[r2SCAN] Mn₄Ni₅Zn (#123): conventional cell volume (Z = 1) = 122.6 Å³
[r²SCAN+rVV10] CsMgInSb₂ (#119): conventional cell volume (10 atoms) = 344.7 Å³
[vdW-DF-C09] Ir₂PtCoSi₄ (#6): conventional cell volume = 111.0 Å³, number of atoms in the cell = 8
[PBEsol] mercury telluride (#216): conventional cell volume (8 atoms) = 275.9 Å³, volume per atom = 34.49 Å³
[PBEsol] Ag3In (Fmmm): conventional cell volume = 566.8 Å³, number of atoms in the cell = 32, volume per atom = 17.71 Å³
[PBEsol] Hf₂WMo₃N₆ (#156): conventional cell volume = 124.5 Å³, number of formula units Z = 1, volume per atom = 10.37 Å³
[PBEsol] CoIrCu₄In₆ (#12): conventional cell volume (24 atoms) = 384.3 Å³, volume per atom = 16.01 Å³
[r2SCAN] Ca₂Cu₃ZnAl₄ (#115): conventional cell volume = 180.9 Å³, number of atoms in the cell = 10
[MS-PBEl] Rh₂In₂Sn (#164): conventional cell volume = 95.51 Å³, number of atoms in the cell = 5
[HSE06] cadmium orthogermanate (#74): conventional cell volume = 353.6 Å³, number of formula units Z = 4
[optB88-vdW] WC-type niobium nitride (#187): conventional cell volume = 22.22 Å³, number of formula units Z = 1
[r²SCAN+rVV10] VNi (#166): conventional cell volume (hexagonal axes, 6 atoms) = 69.93 Å³